Simulation summary

| Formula | Case | Method | 600 K Seebeck coefficient when doped to 1e+18 carriers per cubic centimeter [uV/K] | 600 K Seebeck coefficient when doped to 1e+19 carriers per cubic centimeter [uV/K] | 600 K Seebeck coefficient when doped to 1e+20 carriers per cubic centimeter [uV/K] | 600 K Seebeck coefficient when doped to 1e+21 carriers per cubic centimeter [uV/K] |
|---|---|---|---|---|---|---|
| perovskite HfS₃Sr | n-type conduction | r2SCAN + spin-orbit coupling | -640 | -443 | -254 | -87 |
| MgO | p-type conduction | HSE06 + spin-orbit coupling | 790 | 592 | 394 | 206 |